First-principles data

Formula & Space group & Case & Method & Remark & Result & measured \\
\hline
SrPd6As4 & P-6m2 & - & r2SCAN meta-GGA & - & energy above hull (E$_{hull}$) 50 meV/atom; cohesive energy 3.99 eV/atom; D(E$_F$) 0.53 per eV per atom; bare electronic specific heat coefficient γ 13.9 mJ/(mol K²); D$_{calc}$ 8.96 g/cm³ & - \\
CoGe$_3$ & Cmce, orthorhombic & - & r2SCAN meta-GGA & - & energy above hull (E$_{hull}$) 140 meV/atom; cohesive energy 4.00 eV/atom; D(E$_F$) 0.39 per eV per atom; bare electronic specific heat coefficient γ 3.68 mJ/(mol K²); D$_{calc}$ 7.41 g/cm³ & - \\
Sc$_2$MnGa$_8$ & P4/mmm, tetragonal & - & r2SCAN meta-GGA & - & energy above hull (E$_{hull}$) 8 meV/atom; cohesive energy 3.51 eV/atom; D(E$_F$) 0.35 per eV per atom; bare electronic specific heat coefficient γ 9.1 mJ/(mol K²); D$_{calc}$ 6.34 g/cm³ & - \\
CePaTe$_4$ & Imm2, orthorhombic & - & r2SCAN+rVV10 & - & energy above hull (E$_{hull}$) 0.0 meV/atom; cohesive energy 4.83 eV/atom; D(E$_F$) 0.24 per eV per atom; bare electronic specific heat coefficient γ 3.42 mJ/(mol K²); D$_{calc}$ 7.78 g/cm³; E$_{form}$ (SOC) -1.294 eV/atom & - \\
BaRhZn$_2$ & R$\bar{3}$m, rhombohedral & - & r2SCAN meta-GGA & - & energy above hull (E$_{hull}$) 23 meV/atom; cohesive energy 2.98 eV/atom; D(E$_F$) 0.47 per eV per atom; bare electronic specific heat coefficient γ 4.44 mJ/(mol K²); D$_{calc}$ 6.56 g/cm³ & - \\
Cs$_2$NaAgF$_6$ & Fm$\bar{3}$m, cubic & - & r2SCAN meta-GGA & - & constant-volume heat capacity (Cv, 50 K) 73 J/(mol K); constant-volume heat capacity (Cv, 100 K) 147 J/(mol K); constant-volume heat capacity (Cv, 200 K) 208 J/(mol K); constant-volume heat capacity (Cv, 298 K) 228 J/(mol K); constant-volume heat capacity (Cv, 600 K) 244 J/(mol K); constant-volume heat capacity (Cv, 1000 K) 247 J/(mol K) & - \\
Cu$_2$SnS$_3$ & Cc, monoclinic & - & r2SCAN meta-GGA & - & constant-volume heat capacity (Cv, 50 K) 45.6 J/(mol K); constant-volume heat capacity (Cv, 100 K) 86.4 J/(mol K); constant-volume heat capacity (Cv, 200 K) 125.4 J/(mol K); constant-volume heat capacity (Cv, 298 K) 137.4 J/(mol K); constant-volume heat capacity (Cv, 600 K) 146.4 J/(mol K); constant-volume heat capacity (Cv, 1000 K) 148.2 J/(mol K) & Cu2SnS3 (phase not stated): heat capacity = 151 J/(mol K) (300 K) \\
Co-alloyed PdSn$_4$ (Co site fraction 2/4 on the Pd sublattice) & - & - & r2SCAN meta-GGA & - & (V$_{compound}$ − V$_{elements}$)/V$_{elements}$ -5.92 %; enthalpy of formation -0.134 eV/atom; energy relative to the lowest-energy decomposition products -0.0052 eV/atom & - \\
Ni$_2$Al$_3$ & I4/mmm, tetragonal & -1.2% uniaxial deformation along [100] & PBEsol+DMFT & - & Sommerfeld coefficient γ 3.110 mJ/(mol K²) & - \\
Cu$_2$InGaO$_4$ & P2/m, monoclinic & - & r2SCAN meta-GGA & - & mean linear thermal expansivity at 300 K 5.144 ppm/°C; thermodynamic Grüneisen parameter γ$_{th}$ at 300 K 0.854; heat capacity at constant pressure (300 K) 158.08 J/(mol K); standard entropy at 298.15 K 179.44 J/(mol K) & - \\
(100)-oriented Ni$_2$AuCu surface & I$\bar{4}$m2, tetragonal & 3.7-Å-thick slab & PBEsol+DMFT & - & Sommerfeld coefficient γ 95.88 mJ/(mol K²) & - \\
La$_3$NbSb$_5$ & P6$_3$/mcm, hexagonal & - & PBEsol+DMFT & - & Sommerfeld coefficient γ 12.087 mJ/(mol K²) & - \\
SrInO$_2$(NO$_2$) & P$\bar{1}$, triclinic & - & PET-MAD, harmonic, at constant volume, on a structure that the potential relaxed and DFT didn't & - & harmonic heat capacity at 298 K by a learned potential 134.4 J/(mol K) & - \\
GaZrMoO$_6$ & P4$_2$nm, tetragonal & - & r2SCAN+U & - & entropy of lattice vibrations at 50 K 8.1 J/(mol K); entropy of lattice vibrations at 100 K 35.1 J/(mol K); entropy of lattice vibrations at 200 K 102.6 J/(mol K); entropy of lattice vibrations at 298 K 162.9 J/(mol K); entropy of lattice vibrations at 600 K 297.0 J/(mol K); entropy of lattice vibrations at 1000 K 405.9 J/(mol K) & - \\
La$_5$PtGa$_2$ & Pbam, orthorhombic & - & r2SCAN meta-GGA & - & energy above hull (E$_{hull}$) 33 meV/atom; cohesive energy 4.55 eV/atom; D(E$_F$) 1.08 per eV per atom; bare electronic specific heat coefficient γ 20.32 mJ/(mol K²); D$_{calc}$ 7.10 g/cm³; E$_{form}$ (SOC) -0.674 eV/atom & - \\
PdSn3 with Co on 1 of 8 Pd sites & - & - & r2SCAN meta-GGA & - & (V$_{compound}$ − V$_{elements}$)/V$_{elements}$ -6.68 %; enthalpy of formation -0.2622 eV/atom; energy relative to the lowest-energy decomposition products 0.0138 eV/atom & - \\
Y4PSe2S & P2/m & - & r2SCAN meta-GGA & - & energy above hull (E$_{hull}$) 0.0 meV/atom; cohesive energy 5.59 eV/atom; D(E$_F$) 0.36 per eV per atom; bare electronic specific heat coefficient γ 6.80 mJ/(mol K²); D$_{calc}$ 5.20 g/cm³ & - \\
Cu3PtO6 & R3 & - & r2SCAN meta-GGA & - & entropy of lattice vibrations at 50 K 9 J/(mol K); entropy of lattice vibrations at 100 K 38 J/(mol K); entropy of lattice vibrations at 200 K 113 J/(mol K); entropy of lattice vibrations at 298 K 182 J/(mol K); entropy of lattice vibrations at 600 K 333 J/(mol K); entropy of lattice vibrations at 1000 K 455 J/(mol K) & - \\
Zr$_4$RhFe & I422, tetragonal & - & PBEsol+DMFT & - & Sommerfeld coefficient γ 16.164 mJ/(mol K²) & - \\
CoNi3Pt4 & I4/mmm & - & r2SCAN meta-GGA & - & energy above hull (E$_{hull}$) 2 meV/atom; cohesive energy 5.31 eV/atom; D(E$_F$) 1.00 per eV per atom; bare electronic specific heat coefficient γ 18.80 mJ/(mol K²); D$_{calc}$ 15.96 g/cm³; E$_{form}$ (SOC) -0.126 eV/atom & - \\
Mn$_3$B$_4$ & Immm, orthorhombic & at 4 GPa & PBEsol+DMFT & - & Sommerfeld coefficient γ 97.79 mJ/(mol K²) & - \\
TiBiSb & Fmmm & - & r2SCAN meta-GGA & - & energy above hull (E$_{hull}$) 103 meV/atom; cohesive energy 3.45 eV/atom; D(E$_F$) 0.29 per eV per atom; bare electronic specific heat coefficient γ 2.07 mJ/(mol K²); D$_{calc}$ 9.13 g/cm³; E$_{form}$ (SOC) -0.248 eV/atom & - \\
CaIrSn$_5$ & P4/mmm, tetragonal & - & r2SCAN meta-GGA & - & energy above hull (E$_{hull}$) 107 meV/atom; cohesive energy 3.91 eV/atom; D(E$_F$) 0.32 per eV per atom; bare electronic specific heat coefficient γ 5.25 mJ/(mol K²); D$_{calc}$ 8.04 g/cm³; E$_{form}$ (SOC) -0.256 eV/atom & - \\
CaZnCo$_2$F$_8$ & Cmmm, orthorhombic & - & r2SCAN+U & - & constant-volume heat capacity (Cv, 50 K) 50 J/(mol K); constant-volume heat capacity (Cv, 100 K) 130 J/(mol K); constant-volume heat capacity (Cv, 200 K) 222 J/(mol K); constant-volume heat capacity (Cv, 298 K) 258 J/(mol K); constant-volume heat capacity (Cv, 600 K) 288 J/(mol K); constant-volume heat capacity (Cv, 1000 K) 295 J/(mol K) & - \\
a-CoFeTaP (atomic ratio Co:Fe:Ta:P = 44:16:15:25) & - & - & r2SCAN meta-GGA & a learned potential made the glass & vibrational entropy at 300 K 3.40 k_B per atom; zero-point vibrational energy 41.0 meV/atom & - \\
Hf$_5$Ga & Cmmm, orthorhombic & - & r2SCAN meta-GGA & - & energy above hull (E$_{hull}$) 96 meV/atom; cohesive energy 5.91 eV/atom; D(E$_F$) 0.98 per eV per atom; bare electronic specific heat coefficient γ 13.92 mJ/(mol K²); D$_{calc}$ 12.84 g/cm³; E$_{form}$ (SOC) -0.135 eV/atom & - \\
Ca2Co2SiN & Immm & -1% biaxial strain in the (010) plane & PBEsol+DMFT & - & Sommerfeld coefficient γ 11.106 mJ/(mol K²) & - \\
Gd2GeB2O8 & Pbcn & - & r2SCAN meta-GGA & - & entropy of lattice vibrations at 50 K 13 J/(mol K); entropy of lattice vibrations at 100 K 51 J/(mol K); entropy of lattice vibrations at 200 K 130 J/(mol K); entropy of lattice vibrations at 298 K 203 J/(mol K); entropy of lattice vibrations at 600 K 377 J/(mol K); entropy of lattice vibrations at 1000 K 528 J/(mol K) & - \\
Sn$_4$Sb$_2$AsSe & Fmm2, orthorhombic & - & r2SCAN+rVV10 & - & energy above hull (E$_{hull}$) 36 meV/atom; cohesive energy 3.27 eV/atom; D(E$_F$) 0.31 per eV per atom; bare electronic specific heat coefficient γ 5.84 mJ/(mol K²); D$_{calc}$ 6.66 g/cm³; E$_{form}$ (SOC) -0.111 eV/atom & - \\
NaLi$_3$(NH$_2$)$_4$ & I$\bar{4}$, tetragonal & - & r2SCAN meta-GGA & - & constant-volume heat capacity (Cv, 50 K) 30 J/(mol K); constant-volume heat capacity (Cv, 100 K) 85 J/(mol K); constant-volume heat capacity (Cv, 200 K) 179 J/(mol K); constant-volume heat capacity (Cv, 298 K) 229 J/(mol K); constant-volume heat capacity (Cv, 600 K) 291 J/(mol K); constant-volume heat capacity (Cv, 1000 K) 325 J/(mol K) & - \\
Y$_2$Rh$_3$IrGa$_4$ & P$\bar{4}$m2, tetragonal & - & r2SCAN meta-GGA & - & energy above hull (E$_{hull}$) 15 meV/atom; cohesive energy 5.16 eV/atom; D(E$_F$) 0.43 per eV per atom; bare electronic specific heat coefficient γ 10.2 mJ/(mol K²); D$_{calc}$ 8.94 g/cm³; E$_{form}$ (SOC) -0.854 eV/atom & - \\
Cr2NiPt9 & P4/mmm & - & r2SCAN meta-GGA & - & energy above hull (E$_{hull}$) 6 meV/atom; cohesive energy 5.48 eV/atom; D(E$_F$) 1.24 per eV per atom; bare electronic specific heat coefficient γ 35.2 mJ/(mol K²); D$_{calc}$ 18.1 g/cm³; E$_{form}$ (SOC) -0.241 eV/atom & - \\